Simulation summary

SrCaO<sub>2</sub> (R-3m) by PBEsol -> unit-cell volume (hexagonal axes) 182.8 Å³, number of formula units Z 3
LaCuO<sub>3</sub> (P2<sub>1</sub>/c) by r2SCAN+D4 -> unit-cell volume (Z = 4) 295.9 Å³
Fe<sub>2</sub>In<sub>2</sub>O<sub>7</sub> (Fd-3m) by r2SCAN+U -> unit-cell volume (88 atoms) 952.2 Å³
Zr<sub>2</sub>SbAsTe<sub>2</sub> (Pmmn) by r2SCAN -> unit-cell volume 292.7 Å³, number of formula units Z 2
BaSrRhNiO<sub>6</sub> (F-43m) by PET-OMat-S (machine-learned potential) -> unit-cell volume (Z = 4) 518.0 Å³, volume per atom 12.95 Å³
Sc<sub>3</sub>HfSn<sub>2</sub>C<sub>2</sub> (P3m1) by mBEEF -> unit-cell volume (Z = 1) 142.9 Å³
ordered Hf<sub>1.5</sub>Zr<sub>0.5</sub>N (Amm2) by PBE -> unit-cell volume 188.8 Å³, number of atoms in the cell 12
Au<sub>5</sub>Ge<sub>3</sub>F (P1) by r2SCAN -> unit-cell volume 1392 Å³, number of formula units Z 8
Ti4CdC3 (P63/mmc) by PET-OMAD-S (machine-learned potential) -> unit-cell volume (16 atoms) 196.2 Å³
ordered Si<sub>0.5</sub>Ge<sub>0.5</sub> (P3m1) by AM05 -> unit-cell volume (12 atoms) 255.6 Å³
low quartz (silica) by non-SCC DFTB (tight binding) -> unit-cell volume 110.6 Å³, number of formula units Z 3
Mg<sub>4</sub>ZnO<sub>5</sub> (C2/m) by r2SCAN -> unit-cell volume 187.6 Å³, number of formula units Z 2